DFT results

With DFT (r2SCAN), we obtain for Bi2LuK3O8 (P-3m1) a volume of the unit cell (Z = 1) of 248.8 Å³.
Calculations on Mn2BaSb2 (I4/mmm) with rev-vdW-DF2 yield a volume of the unit cell of 263.1 Å³ and a number of atoms in the cell of 10.
With SevenNet-l3i5 (machine-learned potential), we obtain for SrGeN2 (I-42d) a volume of the unit cell of 236.1 Å³, a number of atoms in the cell of 16 and a volume per atom of 14.75 Å³.
With DFT (r2SCAN), we obtain for AlYH6 (R-3m) a volume of the unit cell (hexagonal axes, Z = 3) of 202.3 Å³.
With r2SCAN+rVV10, we obtain for CuRb2P (Cmcm) a volume of the unit cell of 454.7 Å³ and a number of atoms in the cell of 16.
With r2SCAN+rVV10, we obtain for AgPt2Fe (P4/mmm) a volume of the unit cell (4 atoms) of 60.05 Å³.
Calculations on PbTe (P6_3/mmc) with LAK yield a volume of the unit cell (Z = 2) of 152.1 Å³ and a volume per atom of 38.03 Å³.
With DFT-PBEsol, we obtain for PdPtCo2 (P4/mmm) a volume of the unit cell (8 atoms) of 102.6 Å³.
Calculations on Al3Co2Sr (P6/mmm) with hybrid DFT (HSE06) yield a volume of the unit cell of 100.2 Å³, a number of formula units Z of 1 and a volume per atom of 16.71 Å³.
With DFT-PBEsol, we obtain for IrMnTiHf (P4mm) a volume of the unit cell (Z = 1) of 59.18 Å³.
Calculations on CrSO6 (P4mm) with DFT-PBEsol yield a volume of the unit cell (8 atoms) of 103.5 Å³ and a volume per atom of 12.94 Å³.
Calculations on Cu2SiO3 (Cmc2_1) with DFT (r2SCAN) yield a volume of the unit cell of 322.3 Å³ and a number of atoms in the cell of 24.